Task: estimate the r2SCAN+rVV10 result for monoclinic C₆H₁₅NO₄ (C2) (remark: elastically unstable).
Answer: stiffness coefficient c44 0.2 GPa, stiffness coefficient c55 7.9 GPa, stiffness coefficient c66 8.1 GPa, stiffness coefficient c15 -0.8 GPa, stiffness coefficient c25 -3.9 GPa and stiffness coefficient c35 5.7 GPa